Simulation summary

compound; symmetry; case; functional; result
MgFeNi2C; #123; -; r2SCAN; "formation energy relative to the convex hull 85 meV/atom; cohesion energy 4.69 eV/atom; total DOS at the Fermi energy 0.35 per eV per atom; γ_band 4.20 mJ/(mol K²); density 6.28 g cm⁻³"
Sr4NiFe3O12; Im-3m; -; r2SCAN+U; "formation energy relative to the convex hull 23 meV/atom; total DOS at the Fermi energy 0.22 per eV per atom; γ_band 10.6 mJ/(mol K²); density 5.66 g cm⁻³"
MoO2I2; C2/c; at 4 GPa; PBEsol+DMFT; electronic specific heat coefficient Cel/T 1.850 mJ/(mol K²)
LaB2C2; #127; -; r2SCAN; "formation energy relative to the convex hull 0.0 meV/atom; cohesion energy 6.83 eV/atom; total DOS at the Fermi energy 0.18 per eV per atom; γ_band 2.10 mJ/(mol K²); density 5.27 g cm⁻³"